First-principles data

According to DFT (r2SCAN), HgBeS2 (Pmn21, #31) (remark: signs depend on the cell's orientation) has a d15 of 1.9 pC/N, a d24 of -11.4 pC/N, a d31 of 3.1 pC/N, a d32 of -0.1 pC/N and a d33 of -0.9 pC/N.
At the r2SCAN+rVV10 with HSE06 band edges level, In on Bi's site in BiIn2GaS6 (P21/m) (remark: further charges may be stable) shows an unpaired-spin count for q = 0 of 0.00, an unpaired-spin count for q = -1 of 1 and an unpaired-spin count for q = -2 of 0.00.
At the DFT (r2SCAN) level, ordered Sn0.2Si0.8 (I-4m2, #119) (under biaxial strain of -1% in the (001) plane) shows a strain perpendicular to the (001) plane of 0.756 %.
At the r2SCAN+rVV10 level, tetragonal Ca3BN3(100) covered by orthorhombic Ba2ZnSb2(110) shows a work of separation W_sep of 0.77 J m⁻², a minimum distance across the interface d_min of 2.59 angstrom and an interface dipole (ID) of 0.73 eV.
According to DFT (r2SCAN), Ca2ZnSi3 (Imm2, #44) has a d_NN(Si–Si) of 2.32 angstrom, a Zn–Si nearest-neighbor distance of 2.38 angstrom, a Ca–Zn nearest-neighbor distance of 3.13 angstrom and a Ca–Si nearest-neighbor distance of 3.14 angstrom.
At the DFT (r2SCAN) level, BaTeO3 (P21, #4) shows a m_h* along b of 6.9 m0, a hole effective mass m_h* at 2° from [100] of 11 m0 and a m* of holes at 2° from the normal to (001) of 22 m0.
At the DFT (r2SCAN) level, Y2IrAgC (P4/mmm) shows a principal EFG component V_zz at the Y site of -13.7 ×10²¹ V/m², an EFG asymmetry parameter η at the Y site of 0.57, a principal EFG component V_zz at the Ag site of -4.69 ×10²¹ V/m², an EFG asymmetry parameter η at the Ag site of 0.00, a principal EFG component V_zz at the C site of -3.55 ×10²¹ V/m² and an EFG asymmetry parameter η at the C site of 0.00.
At the hybrid DFT (HSE06) level, the (130) surface of MgGaF5 (C2221) (ending in F over F and Ga, from the bulk band edges) shows a valence band maximum below the vacuum level of 12.41 eV.
According to r2SCAN+rVV10, Cs3In2H4 (C2/c, #15) has a principal EFG component V_zz at the In site of -12.1 ×10²¹ V/m², an EFG asymmetry parameter η at the In site of 0.55, an abs(C_Q) for In of 226 MHz and a highest In NQR frequency of 36.7 MHz.
At the DFT (r2SCAN) level, SmBi2O4I (P4/mmm) (at 300 K) shows a κ_ph ∥ a of 7.9 W/mK, a lattice thermal conductivity along the b axis of 7.9 W/mK and a c-axis lattice thermal conductivity of 1.2 W/mK.
At the DFT (PBEsol) level, RbCsSc2S4 (P-6m2, #187) shows a lowest ω_opt(Γ) (< 0 if imaginary) of 56.11 cm^-1, an average high-frequency dielectric constant of 6.008, a directionally averaged long-wavelength refractive index of 2.451 and an extraordinary minus ordinary refractive index of -0.284.
According to r2SCAN+rVV10, hexagonal ZnO(10-10) covered by α-CdP2(100), coincidence cell 2 has a work of separation W_sep of 1.23 J m⁻², a minimum distance across the interface d_min of 2.21 angstrom and an interface dipole (ID) of -0.270 eV.
According to DFT (r2SCAN), ordered Sc0.75Ga0.25N (I4/mmm, #139) has a lowest ω_opt(Γ) (< 0 if imaginary) of 51.84 cm^-1.
At the DFT (r2SCAN) level, ThRhGa (P-62m) shows a ρ of 11.01 g/cc, an energy relative to the most stable decomposition products of -56 meV atom⁻¹, a cohesive energy (E_coh) of 5.68 eV per atom and an electronic density of states at the Fermi level N(E_F) of 0.59 per eV per atom.
According to r2SCAN + spin-orbit coupling, Sn2O(CN2) (Pccn, #56) has an intrinsic thermopower at 900 K of -103 μV/K.
At the rev-vdW-DF2 level, Y3AlN2 (P63/mmc) shows a V/N of 18.3 Å³ per atom.